Formula  Symmetry  Method  Result
Ga<sub>3</sub>InSb<sub>4</sub>  I-42m, no. 121  GGA-PBEsol  unit cell volume 479.6 Å³; number of atoms in the cell 16
Ga<sub>9</sub>In<sub>3</sub>Ag<sub>2</sub>  Immm, no. 71  r²SCAN  volume of the conventional unit cell 554.7 Å³; number of atoms in the cell 28
Sn<sub>11</sub>Si  C2, no. 5  MACE-MPA-0 (machine-learned potential)  conventional cell volume 731.1 Å³; number of formula units Z 2; volume per atom 30.46 Å³
Al<sub>2</sub>Ca<sub>4</sub>Si<sub>2</sub>O<sub>11</sub>  C2, no. 5  r²SCAN  unit cell volume 409.6 Å³; number of atoms in the cell 38